We ran DFT-r2SCAN on Pd3AuGa2 [Ibam] and found that its per-atom electron population of the occupied Ga(4p) states is 2.1 and its normalized first moment of the occupied Ga 4p projected density of states about E_F is -3.63 eV. We ran r2SCAN+rVV10 on I5 In2 Tl3 [C2/m] and found that its per-atom electron population of the occupied I(5p) states is 5.2 and its DOS-weighted average of E − E_VBM over occupied I 5p states is -2.38 eV.